DFT results

- CaEuPd₄Tl₂ (P6̄m2, No. 187): r²SCAN volume of the conventional unit cell 171.4 Å³, number of formula units Z 1
- AcIr4B4 (P42/n): r²SCAN volume of the conventional unit cell (18 atoms) 241.7 Å³, volume per atom 13.43 Å³
- sodium tin tribromide (Cc, No. 9): r²SCAN+rVV10 volume of the conventional unit cell (Z = 4) 650.2 Å³
- In₂Al₂NAs₃ (Pmm2, No. 25): GGA-PBEsol volume of the conventional unit cell 172.3 Å³, number of formula units Z 1